Computed values

Q: What does r2SCAN give for TbCoSi3 [#107]?
A: The single-crystal elastic constant C11 is 227 GPa, the single-crystal elastic constant C12 is 74.5 GPa, the single-crystal elastic constant C13 is 84.6 GPa, the single-crystal elastic constant C33 is 256 GPa, the single-crystal elastic constant C44 is 82.0 GPa and the single-crystal elastic constant C66 is 73.7 GPa.

Q: What does r2SCAN give for ZrIrGa2 [Cmcm]?
A: The single-crystal elastic constant C11 is 257 GPa, the single-crystal elastic constant C12 is 113 GPa, the single-crystal elastic constant C13 is 152 GPa, the single-crystal elastic constant C22 is 296 GPa, the single-crystal elastic constant C23 is 98.2 GPa and the single-crystal elastic constant C33 is 195 GPa.

Q: What does r2SCAN give for Pd2AuGa [P4/mmm]?
A: The single-crystal elastic constant C11 is 207 GPa, the single-crystal elastic constant C12 is 136 GPa, the single-crystal elastic constant C13 is 150 GPa, the single-crystal elastic constant C33 is 196 GPa, the single-crystal elastic constant C44 is 66.5 GPa and the single-crystal elastic constant C66 is 43.6 GPa.

Q: What does r2SCAN give for CuCd(AsO4)(OH) [#62]?
A: The single-crystal elastic constant C11 is 191 GPa, the single-crystal elastic constant C12 is 61.4 GPa, the single-crystal elastic constant C13 is 74.1 GPa, the single-crystal elastic constant C22 is 176 GPa, the single-crystal elastic constant C23 is 63.4 GPa and the single-crystal elastic constant C33 is 134 GPa.

Task: estimate the r2SCAN result for Gd(OH)Se [#11].
Answer: single-crystal elastic constant C46 12.3 GPa

Q: What does r2SCAN give for La3Au4Zn4 [#71]?
A: The single-crystal elastic constant C44 is 15.2 GPa, the single-crystal elastic constant C55 is 3.4 GPa and the single-crystal elastic constant C66 is 39.1 GPa.

Q: What does r2SCAN+U+rVV10 give for NiOF3 [#2]?
A: The single-crystal elastic constant C24 is -6.8 GPa, the single-crystal elastic constant C25 is 5.4 GPa, the single-crystal elastic constant C26 is 12.7 GPa, the single-crystal elastic constant C34 is 0.3 GPa, the single-crystal elastic constant C35 is 6.7 GPa and the single-crystal elastic constant C36 is 2.4 GPa.

Task: estimate the r2SCAN result for Sc2TiRh3 [#65].
Answer: single-crystal elastic constant C44 57.7 GPa, single-crystal elastic constant C55 57.8 GPa and single-crystal elastic constant C66 2.0 GPa

Q: What does r2SCAN give for Sr2Pd6Ge [#12]?
A: The single-crystal elastic constant C46 is -5.4 GPa.

Q: What does r2SCAN give for Mg4Zn2In5 [#10]?
A: The single-crystal elastic constant C46 is 0.3 GPa.

Task: estimate the r2SCAN+U result for Mn3Fe2W(PO4)6 [P1].
Answer: single-crystal elastic constant C24 23.0 GPa, single-crystal elastic constant C25 5.2 GPa, single-crystal elastic constant C26 -21.1 GPa, single-crystal elastic constant C34 7.4 GPa, single-crystal elastic constant C35 14.3 GPa and single-crystal elastic constant C36 -9.3 GPa

Q: What does r2SCAN+rVV10 give for ZnIn2Se2S2 [#5]?
A: The single-crystal elastic constant C44 is 29.1 GPa, the single-crystal elastic constant C55 is 10.2 GPa, the single-crystal elastic constant C66 is 27.9 GPa, the single-crystal elastic constant C15 is -0.3 GPa, the single-crystal elastic constant C25 is 0.0 GPa and the single-crystal elastic constant C35 is 1.2 GPa.

Q: What does r2SCAN give for Ca5Al2Sn [#140]?
A: The single-crystal elastic constant C11 is 54.6 GPa, the single-crystal elastic constant C12 is 21.1 GPa, the single-crystal elastic constant C13 is 23.2 GPa, the single-crystal elastic constant C33 is 40.7 GPa, the single-crystal elastic constant C44 is 24.4 GPa and the single-crystal elastic constant C66 is 30.5 GPa.

Q: What does r2SCAN+rVV10 give for SnCl4·5H2O [#15]?
A: The single-crystal elastic constant C11 is 28.0 GPa, the single-crystal elastic constant C12 is 11.3 GPa, the single-crystal elastic constant C13 is 11.8 GPa, the single-crystal elastic constant C22 is 32.8 GPa, the single-crystal elastic constant C23 is 10.8 GPa and the single-crystal elastic constant C33 is 43.5 GPa.

Q: What does r2SCAN give for Sc2ZrRh3 [#65]?
A: The single-crystal elastic constant C11 is 210 GPa, the single-crystal elastic constant C12 is 102 GPa, the single-crystal elastic constant C13 is 142 GPa, the single-crystal elastic constant C22 is 209 GPa, the single-crystal elastic constant C23 is 148 GPa and the single-crystal elastic constant C33 is 177 GPa.

Q: What does r2SCAN+U give for FeTe2O5 [#33]?
A: The single-crystal elastic constant C11 is 90.8 GPa, the single-crystal elastic constant C12 is 43.1 GPa, the single-crystal elastic constant C13 is 56.1 GPa, the single-crystal elastic constant C22 is 110 GPa, the single-crystal elastic constant C23 is 40.7 GPa and the single-crystal elastic constant C33 is 95.3 GPa.